First-principles data

According to HSE06+D3, COS (space group No. 160) has a conventional cell volume (hexagonal axes) of 205.9 Å³ and a number of atoms in the cell of 9.
According to PBE, BAs (space group No. 225) has a volume of the unit cell (8 atoms) of 98.28 Å³.